Hf3Ru4Ga [R-3m]; r2SCAN; plasma frequency ωp: 4.03 eV; r.m.s. Fermi speed: 4.87 ×10⁵ m/s; ρλ: 16.1 ×10⁻¹⁶ Ω m²; minimum plasma frequency: 3.95 eV; largest principal plasma frequency: 4.18 eV; resistivity scaling figure of merit ρλ for the best axis: 14.9 ×10⁻¹⁶ Ω m²
La4AgN2 [Cmcm]; r2SCAN; cell volume per atom: 24 Å3/atom